DFT results

- LaSi2 [#191]: r²SCAN hyperbolic window width ΔE 0.00 eV, C* value in CIELAB colour space 5, CIELAB lightness 82, CIELAB a* -1, CIELAB b* 5, minimum principal-axis plasma energy ħω_p,min 4.27 eV
- Tm4S3 [#166]: r²SCAN+D4 hyperbolic window width ΔE 0.00 eV, C* value in CIELAB colour space 10, CIELAB lightness 85, CIELAB a* -2, CIELAB b* 10, minimum principal-axis plasma energy ħω_p,min 1.97 eV
- TmNiGe [#62]: r²SCAN hyperbolic window width ΔE 0.00 eV, C* value in CIELAB colour space 6, CIELAB lightness 73, CIELAB a* 2, CIELAB b* 6, minimum principal-axis plasma energy ħω_p,min 3.31 eV